Computed values

Compound	Symmetry	Method	Phonon frequency ω of the mode with the highest Raman intensity [cm⁻¹]	Percentage of the total Raman spectral area in the strongest line	Differential Raman cross section per unit volume of the strongest line [×10⁻⁹ per cm per sr]	Total Raman efficiency S_tot [×10⁻⁹ per cm per sr]	Mean ε_∞	experimental value
SnS2 (tin sulfide)	R-3m	r²SCAN+rVV10 and r²SCAN	317	98	6200	6400	6.69	SnS2 (P-3m1): electronic permittivity 7.6 (in the basal plane, infrared reflectivity)
SrTiSi2O7	Cmcm	r²SCAN	910	31	97	310	3.08	-
MgZn2S3 (magnesium zinc sulfide)	Imm2	r²SCAN	104	36	22	61	4.80	-